Computed values

formula & space group & method & result \\
\hline
TiPd$_9$Al$_2$ & P4/mmm & DFT (r2SCAN) & shear modulus of elasticity 66.5 GPa; elastic modulus 178 GPa; Poisson's coefficient ν 0.34; ρ 10 g/cm^3; bulk modulus 186 GPa; universal anisotropy index A^U 1.4 \\
MnFe$_2$Rh$_3$ & P4/mmm & DFT (r2SCAN) & shear modulus of elasticity 107 GPa; elastic modulus 271 GPa; Poisson's coefficient ν 0.27; ρ 9.58 g/cm^3; bulk modulus 196 GPa; universal anisotropy index A^U 0.13 \\
Co$_3$Ir & P$\bar{1}$ & DFT (r2SCAN) & shear modulus of elasticity 99 GPa; elastic modulus 263 GPa \\
HfZr2NiIr2Ga3 & Amm2 & DFT (r2SCAN) & shear modulus of elasticity 69.2 GPa; elastic modulus 183 GPa; Poisson's coefficient ν 0.32; ρ 11.3 g/cm^3; bulk modulus 168 GPa; universal anisotropy index A^U 2.1 \\
Mg$_3$Cu$_8$In & P3m1 & DFT (r2SCAN) & shear modulus of elasticity 38.4 GPa; elastic modulus 103 GPa; Poisson's coefficient ν 0.34; ρ 6.83 g/cm^3; bulk modulus 109 GPa; universal anisotropy index A^U 0.20 \\
Li$_3$Pd$_3$Be$_2$ & P4mm & DFT (r2SCAN) & shear modulus of elasticity 30 GPa; elastic modulus 74 GPa \\
Pt$_8$Zn & P$\bar{3}$m1 & DFT (r2SCAN) & shear modulus of elasticity 67 GPa; elastic modulus 185 GPa \\
Fe3Co2NiSi2 & P-4m2 & DFT (r2SCAN) & shear modulus of elasticity 96 GPa; elastic modulus 249 GPa \\
Te$_8$S & C2 & r2SCAN+rVV10 & shear modulus of elasticity 14 GPa; elastic modulus 35 GPa \\
TaRh4Zn3 & P4/mmm & DFT (r2SCAN) & shear modulus of elasticity 91 GPa; elastic modulus 239 GPa \\
Ba2MgZn4Al3 & P-4m2 & DFT (r2SCAN) & shear modulus of elasticity 28.7 GPa; elastic modulus 71.7 GPa; Poisson's coefficient ν 0.25; ρ 4.58 g/cm^3; bulk modulus 47.9 GPa; universal anisotropy index A^U 0.43 \\
V$_3$GaN & Cmcm & DFT (r2SCAN) & shear modulus of elasticity 95 GPa; elastic modulus 236 GPa \\
GeSb & C2/m & r2SCAN+rVV10 & shear modulus of elasticity 22.6 GPa; elastic modulus 54.8 GPa; Poisson's coefficient ν 0.21; ρ 5.73 g/cm^3; bulk modulus 23.2 GPa; universal anisotropy index A^U 3.8 \\
La$_2$AuZnGe$_2$ & Pmm2 & DFT (r2SCAN) & shear modulus of elasticity 50 GPa; elastic modulus 124 GPa \\
K$_3$SiF$_7$ & P4/mbm & DFT (r2SCAN) & shear modulus of elasticity 18.2 GPa; elastic modulus 46.7 GPa; Poisson's coefficient ν 0.28; ρ 2.88 g/cm^3; bulk modulus 35.4 GPa; universal anisotropy index A^U 1.7 \\
Ta$_2$VC$_2$ & R$\bar{3}$m & DFT (r2SCAN) & shear modulus of elasticity 172 GPa; elastic modulus 427 GPa \\
Hf$_2$Pd$_{12}$Cu$_2$I$_3$ & P$\bar{4}$m2 & r2SCAN+rVV10 & shear modulus of elasticity 28 GPa; elastic modulus 77 GPa \\
CaV(PO$_4$)$_2$ & C2/m & r2SCAN+U & shear modulus of elasticity 58.2 GPa; elastic modulus 141 GPa; Poisson's coefficient ν 0.21; ρ 3.26 g/cm^3; bulk modulus 73.4 GPa; universal anisotropy index A^U 0.82 \\
LaPt & Cmcm & DFT (r2SCAN) & shear modulus of elasticity 22 GPa; elastic modulus 61 GPa \\
Ni6Si2B & P-62m & DFT (r2SCAN) & shear modulus of elasticity 87 GPa; elastic modulus 231 GPa \\
NaC3O3N3H3Cl & P63/mmc & DFT (r2SCAN) & shear modulus of elasticity 10.9 GPa; elastic modulus 29.4 GPa; Poisson's coefficient ν 0.35; ρ 1.92 g/cm^3; bulk modulus 27.1 GPa; universal anisotropy index A^U 5.7 \\
CrFe4Pd & F-43m & DFT (r2SCAN) & shear modulus of elasticity 89.4 GPa; elastic modulus 223 GPa; Poisson's coefficient ν 0.25; ρ 8.13 g/cm^3; bulk modulus 146 GPa; universal anisotropy index A^U 0.38 \\
Ir$_2$Al$_3$ & P$\bar{3}$m1 & DFT (r2SCAN) & shear modulus of elasticity 76.4 GPa; elastic modulus 202 GPa; Poisson's coefficient ν 0.32; ρ 9.98 g/cm^3; bulk modulus 186 GPa; universal anisotropy index A^U 0.24 \\
AgZnNi2F8 & C2/m & r2SCAN+U & shear modulus of elasticity 30.4 GPa; elastic modulus 83.4 GPa; Poisson's coefficient ν 0.37; ρ 5.06 g/cm^3; bulk modulus 106 GPa; universal anisotropy index A^U 2.9 \\
YNi$_4$Au & F$\bar{4}$3m & DFT (r2SCAN) & shear modulus of elasticity 70.5 GPa; elastic modulus 184 GPa; Poisson's coefficient ν 0.31; ρ 10.4 g/cm^3; bulk modulus 160 GPa; universal anisotropy index A^U 0.05 \\
AlTi$_7$N$_8$ & Fm$\bar{3}$m & DFT (PBEsol) & shear modulus of elasticity 194 GPa; elastic modulus 477 GPa \\
Ta$_5$Ge$_3$ & I4/mcm & DFT (r2SCAN) & shear modulus of elasticity 107 GPa; elastic modulus 275 GPa \\
MgMn$_3$Cr$_8$O$_{16}$ & P$\bar{4}$m2 & r2SCAN+U & shear modulus of elasticity 70 GPa; elastic modulus 186 GPa \\
FeSnF4 & P-1 & r2SCAN+U & shear modulus of elasticity 23.3 GPa; elastic modulus 58.4 GPa; Poisson's coefficient ν 0.26; ρ 4.98 g/cm^3; bulk modulus 34.5 GPa; universal anisotropy index A^U 1.0 \\
Mg2Rh & I4/mmm & DFT (r2SCAN) & shear modulus of elasticity 47.0 GPa; elastic modulus 116 GPa; Poisson's coefficient ν 0.23; ρ 4.97 g/cm^3; bulk modulus 63.5 GPa; universal anisotropy index A^U 2.0 \\
Ni$_6$BP$_2$ & P$\bar{6}$2m & DFT (r2SCAN) & shear modulus of elasticity 95.0 GPa; elastic modulus 251 GPa; Poisson's coefficient ν 0.32; ρ 7.86 g/cm^3; bulk modulus 230 GPa; universal anisotropy index A^U 0.47 \\
LaCo$_2$AlC & Cmcm & DFT (r2SCAN) & shear modulus of elasticity 61.1 GPa; elastic modulus 150 GPa; Poisson's coefficient ν 0.23; ρ 6.48 g/cm^3; bulk modulus 91.4 GPa; universal anisotropy index A^U 0.50 \\